Computed values

[r²SCAN] LiSrGdS3 (space group C2/m): V_zz(Li) = -0.128 ×10²¹ V/m², EFG asymmetry parameter η at the Li site = 0.19, magnitude of e²qQ/h at the Li site = 0.124 MHz, highest nuclear quadrupole resonance frequency of lithium = 0.062 MHz, V_zz(Sr) = 3.21 ×10²¹ V/m², EFG asymmetry parameter η at the Sr site = 0.13
[r2SCAN+rVV10] mercury indium iodide HgIn₂I₈ (space group #12): V_zz(In) = 6.40 ×10²¹ V/m², EFG asymmetry parameter η at the In site = 0.64, magnitude of e²qQ/h at the In site = 119 MHz, highest nuclear quadrupole resonance frequency of indium = 19.2 MHz
[r²SCAN] Mg3Au4Al2 (space group C2/m): V_zz(Al) = -1.70 ×10²¹ V/m², EFG asymmetry parameter η at the Al site = 0.05, magnitude of e²qQ/h at the Al site = 6.03 MHz, highest nuclear quadrupole resonance frequency of aluminum = 1.81 MHz
[r²SCAN] yttrium platinum copper antimonide Y₂Pt₄CuSb₃ (space group #115): V_zz(Y) = -1.54 ×10²¹ V/m², EFG asymmetry parameter η at the Y site = 0.51, V_zz(Cu) = 0.44 ×10²¹ V/m², EFG asymmetry parameter η at the Cu site = 0.00, magnitude of e²qQ/h at the Cu site = 2.35 MHz, highest nuclear quadrupole resonance frequency of copper = 1.18 MHz
[r²SCAN] WFeCo (space group Imma): V_zz(W) = 1.72 ×10²¹ V/m², EFG asymmetry parameter η at the W site = 0.13, V_zz(Fe) = -3.09 ×10²¹ V/m², EFG asymmetry parameter η at the Fe site = 0.10, V_zz(Co) = -4.72 ×10²¹ V/m², EFG asymmetry parameter η at the Co site = 0.32
[r2SCAN+rVV10] CsRb5Cl6 (space group C2/m): V_zz(Cs) = 0.44 ×10²¹ V/m², EFG asymmetry parameter η at the Cs site = 0.24, magnitude of e²qQ/h at the Cs site = 0.036 MHz, highest nuclear quadrupole resonance frequency of cesium = 0.008 MHz
[r²SCAN] intermetallic HfTa₃Cr₈ (space group #156): V_zz(Hf) = 2.51 ×10²¹ V/m², EFG asymmetry parameter η at the Hf site = 0.00, magnitude of e²qQ/h at the Hf site = 205 MHz, highest nuclear quadrupole resonance frequency of hafnium = 43.9 MHz
[r2SCAN+rVV10] K3Na3MgCl8 (space group R-3m): V_zz(K) = -1.94 ×10²¹ V/m², EFG asymmetry parameter η at the K site = 0.22, magnitude of e²qQ/h at the K site = 2.83 MHz, highest nuclear quadrupole resonance frequency of potassium = 1.43 MHz, V_zz(Na) = 0.39 ×10²¹ V/m², EFG asymmetry parameter η at the Na site = 0.26
[r²SCAN] calcium iridium germanide Ca₂Ir₃Ge₄ (space group #64): V_zz(Ca) = -1.59 ×10²¹ V/m², EFG asymmetry parameter η at the Ca site = 0.06, magnitude of e²qQ/h at the Ca site = 1.57 MHz, highest nuclear quadrupole resonance frequency of calcium = 0.336 MHz
[r²SCAN] intermetallic Sr₃Ag₂Sn₄ (space group #12): V_zz(Ag) = 2.05 ×10²¹ V/m², EFG asymmetry parameter η at the Ag site = 0.19
[r2SCAN+rVV10] Ca₃SbP (space group #12): V_zz(Sb) = 3.13 ×10²¹ V/m², EFG asymmetry parameter η at the Sb site = 0.54, magnitude of e²qQ/h at the Sb site = 41.1 MHz, highest nuclear quadrupole resonance frequency of antimony = 11.7 MHz, V_zz(P) = 1.67 ×10²¹ V/m², EFG asymmetry parameter η at the P site = 0.47
[r2SCAN+rVV10] C₁₅H₁₇NO₄ (space group #2): V_zz(N) = 2.15 ×10²¹ V/m², EFG asymmetry parameter η at the N site = 0.46, magnitude of e²qQ/h at the N site = 1.06 MHz, highest nuclear quadrupole resonance frequency of nitrogen = 0.921 MHz